compound, symmetry, functional, result
Am1 Cl1 O3 Ti1, "C2/m, no. 12", r2SCAN meta-GGA, unit-cell volume (Z = 4) 376.1 Å³; volume per atom 15.67 Å³
tetragonal lanthanum oxyfluoride, -, DFT (PBE), unit-cell volume 97.90 Å³; number of formula units Z 2
Na3 Si17, "Fd-3m, no. 227", r2SCAN+rVV10, unit-cell volume 3171 Å³; number of formula units Z 8; volume per atom 19.82 Å³
AgAlSe2, P42/m, MACE-MPA-0 (machine-learned potential), unit-cell volume 256.5 Å³; number of formula units Z 2; volume per atom 32.07 Å³
Al1 Ta2 W1, "P4/mmm, no. 123", optPBE-vdW, unit-cell volume (4 atoms) 68.47 Å³
B1 Be1 Ta1, "I41md, no. 109", r2SCAN meta-GGA, unit-cell volume 118.3 Å³; number of formula units Z 4; volume per atom 9.860 Å³
B2 ScPt, "Pm-3m, no. 221", MS2, unit-cell volume (Z = 1) 35.22 Å³
Zn3Sb2P4, P-43m, DFT (PBEsol), unit-cell volume 208.2 Å³; number of atoms in the cell 9